First-principles data

When CrF₈V (space group No. 12) is calculated with r2SCAN+U+rVV10, the maximum local magnetic moment is 1.59 μB, the net magnetization is 0.10 T and the energy change from FM to the most stable non-FM ordering is -7 meV per magnetic atom.
When MgSc8S4 (space group I4/m) is calculated with r²SCAN, the B_0 is 71 GPa.
When Sb₃Sr (space group No. 12) is calculated with r2SCAN+rVV10, the mean Sr Bader volume is 20.9 Å³ and the mean Sb Bader volume is 35.9 Å³.
We ran HSE on O vacancy in AgNb3O8 (space group Ibam) (site 8j at 0.11 0.57 0) (remark: further charges may be stable) and found that its (+2/0) level relative to the valence band maximum is 2.30 eV and its (+2/0) level's depth below the conduction band minimum is 0.74 eV.
We ran r2SCAN+rVV10 on trigonal SiO₂(01-11) on a cubic NaBr(110) substrate and found that its shortest interfacial contact distance is 2.12 angstrom.
We ran GGA-PBEsol on C₂CuSbTi₄ (space group No. 187) and found that its softest optical mode frequency at q = 0 (negative if unstable) is 59.59 1/cm.
When Si₃V₅ (space group No. 140) is calculated with r²SCAN, the rms vibrational amplitude of vanadium in the c direction at 298 K is 0.063 angstrom, the rms displacement of V perpendicular to c at 298 K is 0.058 angstrom, the rms vibrational amplitude of silicon in the c direction at 298 K is 0.071 angstrom and the rms displacement of Si perpendicular to c at 298 K is 0.060 angstrom.
When Ga₄Mg₃Pd₂ (space group No. 12) is calculated with r²SCAN, the principal EFG component V_zz at the Pd site is 3.30 ×10²¹ V/m², the EFG asymmetry (Pd) is 0.45, the magnitude of the Pd quadrupole coupling constant is 52.7 MHz and the highest NQR transition frequency for Pd is 15.2 MHz.
When C₂₄H₂₀N₄ (space group No. 121) is calculated with r2SCAN+rVV10, the in-plane (ab) hole effective mass is 19 m_0.
We ran SevenNet-l3i5 (machine-learned potential) on Ba₂O₆PbPt₂Sr (space group No. 8) and found that its softest optical mode frequency at q = 0 (negative if unstable) is -36.82 1/cm.
We ran r2SCAN+rVV10 on Br₉Cs₃Cu₂Np (space group No. 12) and found that its magnitude of the Cu spin magnetic moment with spin-orbit coupling is 0.13 μB and its net spin magnetisation including spin-orbit coupling is 0.06 μB per formula unit.
We ran WC on Hf3ZrO8 (space group P-4m2) (-2.25% biaxial strain in the (100) plane) and found that its computed lowest direct band-gap energy E_dir is 4.241 eV.
We ran r2SCAN+rVV10 on cubic Ti₃AlN(110) on a cubic Nb(110) substrate and found that its work per unit area to separate the interface into two free surfaces is 4.38 J m⁻², its shortest interfacial contact distance is 2.58 angstrom and its contact potential difference Φ(Ti₃AlN) − Φ(Nb) is -0.59 eV.
When AgHf₇Pd₁₆Sn₈ (space group No. 225) is calculated with r²SCAN, the computed bandgap energy is 0.00 eV.
When the (11-23) BiBrHg₃Se₄ surface (space group No. 186) is calculated with r2SCAN+rVV10, the surface energy σ is 0.42 J m⁻².
We ran r2SCAN+rVV10 on the (001) CaLa₂O₆Pt surface (space group No. 14) (remark: may be polar) and found that its surface energy σ is 1.81 J m⁻².
We ran PET-OMat-S (machine-learned potential) on BO₄Ta (space group No. 216) (remark: without LO-TO splitting) and found that its highest Γ-point phonon frequency is 1134 1/cm.
We ran HSE06 with spin-orbit coupling on O₂Tl₂Zn (space group No. 156) and found that its uniaxial spin fraction at the CB edge (HSE06) is 50 %, its CB-edge spin splitting Δ_c from HSE06 is 0.000 meV, its bandgap calculated using HSE06 with SOC is 0.97 eV, its valence-band-edge spin splitting calculated with HSE06 is 85 meV, its HSE06 linear spin-splitting constant α_CBM is 0.07 eV Å and its HSE06 overall share of conduction-band-edge spins along a single axis is 50 %.
When AlSn₄Sr₂Zn₃ (space group No. 115) is calculated with r²SCAN, the computed E_g^SOC is 0.00 eV.
When Mn3GaVSe8 (space group R3m) is calculated with HSE (remark: doubtful), the magnetization M is 0.54 μB per atom.
We ran r2SCAN+rVV10 on Pb2As2Te5 (space group P-3m1) and found that its ρ is 7.27 g cm⁻³, its energy above the convex hull of competing phases is 53 meV per atom and its E_coh is 2.93 eV/atom.
We ran r2SCAN with HSE06 band edges on a N-on-O substitution in alpha-BeO and found that its unpaired electron number in the q = +3 state is 0.00, its unpaired electron number in the q = +1 state is 2, its unpaired electron number in the q = 0 state is 1 and its unpaired electron number in the q = -1 state is 0.00.
We ran r2SCAN+SOC on GeSn (space group No. 194) and found that its D(E) averaged from about 0.2 eV below to about 0.2 eV above E_F is 0.021 states/eV per atom.
We ran r2SCAN+rVV10 on Ge₀.₂₅Te₀.₂₇Se₀.₄₈ glass (remark: a learned potential made the glass) and found that its mass density is 4.56 g cm⁻³.